Within r²SCAN+rVV10, VN₃S₂Cl₂ (P1̄) is found to have a mean electron mass of 9.20 electron masses.
Within r²SCAN+U, NaYMnWO6 (P21) is found to have a mean electron mass of 11.00 electron masses.
Li₂BaPH (Cmcm) was studied in r2SCAN, where its mean electron mass equals 0.48 electron masses.
Within PBEsol, Rh₄Bi₄Se₃S (R3) (remark: doubtful: the gap is so narrow that the bands may be inverted) is found to have a mean electron mass of 0.34 electron masses.
Within TASK, Sc₂VAsO₈ (I4̄) (remark: doubtful: the differences between the cells may be largely numerical noise or rounding) is found to have a mean electron mass of 3.35 electron masses.
Within PBEsol, BaSr₂MgSb₂O (I4mm) is found to have a mean electron mass of 0.12 electron masses.
Al₄NP₂As (Pmm2) was studied in LDA (remark: doubtful), where its mean electron mass equals 0.27 electron masses.
Within r2SCAN, Li₂MoOF₅ (Cm) (remark: doubtful) is found to have a mean electron mass of 6.46 electron masses.